First-principles data

fcc Ca in Fm-3m, -4.5% biaxial strain in the (001) plane / r2SCAN / basal-plane resistivity due to electron-phonon scattering at room temperature 7.781 μΩ·cm / 300 K lattice-scattering resistivity along c 7.376 μΩ·cm / electron-phonon coupling strength λ 0.145 / electron mean free path λ (300 K) 19.38 nm [expt.: unstrained Ca (Fm-3m): resistivity = 3.45 μΩ cm (given as electrical conductivity); unstrained Ca (fcc, Fm-3m): resistivity = 3.6 μΩ cm (295 K)]
NbRb2Cl6 in No. 139 / r2SCAN / bulk modulus K 14 GPa
Ni2LiTeO6 in No. 1 / r2SCAN / largest atom-resolved magnetic moment 1.62 μB / net magnetization 0.00 T / energy by which FM order is favored over the best competing order -4.5 meV per magnetic atom
AlB2-type ZrB2 in No. 191 / r2SCAN / near-Fermi-level density of states (DOS, window half-width ≈ 0.2 eV) 0.096 states/eV per atom / polarization-averaged intraband plasma energy 4.513 eV / Drude ħω_p (ab-plane component) 4.565 eV / Drude plasma energy ħω_p along the c axis 4.406 eV / ⟨ρλ⟩ (orientational average) 23.12 10⁻¹⁶ Ω m² / (ρλ)_ab 22.52 10⁻¹⁶ Ω m²
Au5Rb(10-10) surface in No. 191 / r2SCAN / E_vac − E_F 3.01 eV
PbY2O2 in I4/mmm / r2SCAN / minimum plasma frequency over polarization directions 0.52 eV / solar absorption efficiency of a flat surface 44 % / luminous transmittance in daylight (200 nm film) 42 % / intermediate-to-maximum principal plasma frequency ratio 1
D022 Al3Zr / PBEsol / ρ(300 K) 11.5 μΩ·cm
Al3V3ZrHf2 in No. 166 / r2SCAN / net magnetic moment μ 0.11 Bohr magnetons per atom